1. CH4LiN3 in P21/c: r²SCAN+rVV10 DOS effective mass m*_DOS (holes) 11 m_0, valence band effective density of states N_v at room temperature 8.6e+20 cm⁻³, energy offset between the first and second valence bands 0.00 eV
2. Pa2Br5 in P21/m: r²SCAN+rVV10 DOS effective mass m*_DOS (holes) 8.4 m_0, valence band effective density of states N_v at room temperature 6.1e+20 cm⁻³, E(VB) − E(VB−1) in the spin channel of the valence-band maximum 0.04 eV
3. NpSe2S in P21/m: r²SCAN+rVV10 DOS effective mass m*_DOS (holes) 0.64 m_0, valence band effective density of states N_v at room temperature 1.3e+19 cm⁻³, E(VB) − E(VB−1) in the spin channel of the valence-band maximum 0.52 eV
4. AgSbCl4 in C2/c: r²SCAN+rVV10 DOS effective mass m*_DOS (holes) 1.4 m_0, valence band effective density of states N_v at room temperature 4e+19 cm⁻³, energy offset between the first and second valence bands 0.14 eV